crystal  space group  method  result
Nb₂Na₂Se₃S  #156  r²SCAN shifted to the HSE06 gap  refractive index at long wavelengths 3.35; electronic permittivity 11.2; refractive index at 589 nm 3.99; birefringence at long wavelengths 0.847; birefringence at 589 nm 1.290; onset of direct absorption at 1 per μm 1.50 eV
Sr₄P₂O  #11  r²SCAN+rVV10 shifted to the HSE06 gap  refractive index at long wavelengths 2.62; electronic permittivity 6.89; refractive index at 589 nm 3.11; birefringence at long wavelengths 0.223; birefringence at 589 nm 0.283; onset of direct absorption at 1 per μm 1.50 eV
ZnMg₂N₂  #139  r²SCAN shifted to the HSE06 gap  refractive index at long wavelengths 2.42; electronic permittivity 5.86; refractive index at 589 nm 2.68; birefringence at long wavelengths 0.391; birefringence at 589 nm 0.378; onset of direct absorption at 1 per μm 1.80 eV
RbCeZnSe3  Cmcm  r²SCAN+rVV10 shifted to the HSE06 gap  refractive index at long wavelengths 2.10; electronic permittivity 4.43; refractive index at 589 nm 2.17; birefringence at long wavelengths 0.102; birefringence at 589 nm 0.119; Abbe number 24
CsRa2Ni2F9  R3m  r²SCAN+U shifted to the HSE06 gap  refractive index at long wavelengths 1.60; electronic permittivity 2.56; refractive index at 589 nm 1.61; birefringence at long wavelengths 0.006; birefringence at 589 nm 0.006; Abbe number 79
CrDyO₄  #98  r²SCAN+U shifted to the HSE06 gap  refractive index at long wavelengths 2.16; electronic permittivity 4.65; refractive index at 589 nm 2.50; birefringence at long wavelengths 0.178; birefringence at 589 nm 0.160; onset of direct absorption at 1 per μm 2.32 eV
MgCuGe₂O₆  #15  r²SCAN shifted to the HSE06 gap  refractive index at long wavelengths 1.78; electronic permittivity 3.16; refractive index at 589 nm 1.80; birefringence at long wavelengths 0.047; birefringence at 589 nm 0.051; Abbe number 45
Ni₃Sb₄O₆F₆  #217  r²SCAN+U shifted to the HSE06 gap  refractive index at long wavelengths 1.90; electronic permittivity 3.60; refractive index at 589 nm 1.94; Abbe number 29; onset of direct absorption at 1 per μm 4.57 eV; computed onset above band gap 0.26 eV